Calculated properties

Formula & Space group & Method & K$_{0}$ [GPa] & expt. \\
\hline
rhombohedral Li$_{4}$BaSb$_{2}$ & R-3m, #166 & PET-MAD-S 1.6 (machine-learned potential) & 29 & - \\
C14 TiCr$_{2}$ & P6$_{3}$/mmc, #194 & PBE+D3 & 211 & bulk modulus = 159 GPa (C14) \\
monoclinic SrCaYRuO$_{6}$ & Pc, #7 & r2SCAN & 150 & - \\
orthorhombic Ba$_{2}$Ta$_{2}$O$_{7}$ & Cmcm, #63 & r2SCAN & 109 & - \\
trigonal Ga$_{8}$TeSe$_{4}$S$_{3}$ & P3m1, #156 & PET-OMAD-S+D3(BJ) (machine-learned potential) & 36 & - \\
tetragonal LaSn$_{2}$Sb & P4/mmm, #123 & r2SCAN+rVV10 & 61 & - \\
tetragonal HfZr$_{2}$InB & P4/mmm, #123 & r2SCAN & 123 & - \\
SrRuNiO6 & P312 & PBEsol & 104 & - \\